Calculated properties

1. Au1 Ga2 Pt1 Y1 (P4/nmm, tetragonal): r²SCAN absorption cross section per unit volume of a small sphere in water from 400 to 700 nm 25 μm²/μm³, absorption cross section per unit volume of a small sphere in water from 700 to 1350 nm 4.8 μm²/μm³
2. ScNi2Rh (P4/mmm): r²SCAN absorption cross section per unit volume of a small sphere in water from 400 to 700 nm 10 μm²/μm³, absorption cross section per unit volume of a small sphere in water from 700 to 1350 nm 4.8 μm²/μm³